Compound  Symmetry  Case  Functional  Remark  Result
Sn2P2S6  R-3  electrons  r²SCAN + spin-orbit coupling  -  absolute Seebeck coefficient S(T = 600 K) at doping level N = 1e+18 cm⁻³ -705 uV/K; absolute Seebeck coefficient S(T = 600 K) at doping level N = 1e+19 cm⁻³ -507 uV/K; absolute Seebeck coefficient S(T = 600 K) at doping level N = 1e+20 cm⁻³ -308 uV/K; absolute Seebeck coefficient S(T = 600 K) at doping level N = 1e+21 cm⁻³ -116 uV/K
cubic Ca4Ir7As6  Im-3m, cubic  -  DFT (r2SCAN)  -  ratio of absorption cross-section to particle volume for a small sphere suspended in water at wavelengths of 400 to 700 nm 12 μm²/μm³; ratio of absorption cross-section to particle volume for a small sphere suspended in water at wavelengths of 700 to 1350 nm 4.5 μm²/μm³
P-4m2 InGaAs2(112) [zincblende (110)] on I-42d CdGeAs2(110), fit 3  -  -  r²SCAN+rVV10 with HSE06 band edges  not checked against measurements  band offset VBM(InGaAs2) − VBM(CdGeAs2) 0.03 eV; band offset CBM(InGaAs2) − CBM(CdGeAs2) 0.14 eV
Hf3GeO8  P-43m  N on O's site, site 4e at 0.2 0.2 0.2, in the growth that favours it most  r²SCAN with HSE06 band edges  further charges may be stable  E_form (EF at midgap) 1.80 eV
Ba2HgS3  Pnma  (001) surface, ending in Ba over S, from the bulk band edges  hybrid DFT (HSE06)  -  surface IP 4.75 eV
BiPdF6  Fm-3m  -  DFT (r2SCAN)  -  reflectance at a wavelength of 450 nm 16 %; reflectance at a wavelength of 550 nm 10 %; reflectance at a wavelength of 633 nm 5 %; reflectance at a wavelength of 650 nm 4 %
orthorhombic CuAlTeSe  I212121, orthorhombic  -  DFT (r2SCAN)  -  low-frequency dielectric constant 9.7
amorphous Al56Lu33Ti11 oxide  -  -  r²SCAN+rVV10  a learned potential made the glass  cv (harmonic, 500 K) 0.535 J/(g K); cv (harmonic, 600 K) 0.558 J/(g K)